[vdW-DF] CdRb₂Si (Cmcm, No. 63) (remark: doubtful: it includes the strain energy of another functional's geometry): formation energy = -0.15 eV/atom
[DFT (r2SCAN)] Ge₅Li₄O₁₂ (P1̄, No. 2): magnetic moment = 0.00 μB/atom